Computed values

At the r2SCAN meta-GGA level, ScRbO2 in R-3m shows a unit cell volume (hexagonal axes, Z = 3) of 175.8 Å³.
At the r2SCAN meta-GGA level, Co4TaGe5 in P4/mmm shows a unit cell volume of 130.3 Å³ and a number of atoms in the cell of 10.
At the DFT (PBEsol) level, LiAlSe2 in I4/mcm shows a unit cell volume of 327.4 Å³, a number of atoms in the cell of 16 and a volume per atom of 20.46 Å³.
At the DFT (PBE) level, NiSO4 in Cmcm shows a unit cell volume of 266.6 Å³ and a number of atoms in the cell of 24.
According to DFT (PBE), TaTi2C3 in P-6m2 has a unit cell volume (Z = 2) of 149.7 Å³.
According to r2SCAN meta-GGA, Yb4O4Se3 in C2/m has a unit cell volume (Z = 2) of 389.4 Å³ and a volume per atom of 17.70 Å³.
According to r2SCAN meta-GGA, CdBeS2 in Pna21 has a unit cell volume (Z = 4) of 305.8 Å³.
According to r2SCAN meta-GGA, K3LuB2O6 in Pnnm has a unit cell volume of 342.7 Å³, a number of atoms in the cell of 24 and a volume per atom of 14.28 Å³.
According to HSE06 hybrid DFT, Ta6CSb in R-3 has a unit cell volume (hexagonal axes) of 405.7 Å³ and a number of atoms in the cell of 24.
According to r2SCAN+rVV10, Co3NiSi8 in C2/m has a unit cell volume (24 atoms) of 300.3 Å³.
According to DFT (PBEsol), Ga5InP2Sb4 in P3m1 has a unit cell volume (Z = 1) of 318.3 Å³.
According to r2SCAN meta-GGA, Mn2TaZr in P4/mmm has a unit cell volume (4 atoms) of 60.20 Å³ and a volume per atom of 15.05 Å³.